Calculated properties

| Crystal | Space group | Functional | Unit cell volume [Å³] | Number of atoms in the cell | Volume per atom [Å³] |
|---|---|---|---|---|---|
| tetragonal Cd1 Mg1 O4 Sn2 | P4mm | rev-vdW-DF2 | 123.4 | 8 | 15.42 |